DFT results

Hf3CBi2 (Immm)
functional: r²SCAN+rVV10
imaginary dielectric function ε2 (interband only) at 3 eV: 14
imaginary dielectric function ε2 (interband only) at 5 eV: 8.9

RbV(SO₄)₂ (No. 147)
functional: r²SCAN+U shifted to the HSE06 gap
ordinary refractive index at 589 nm: 1.67
nc(589 nm): 1.66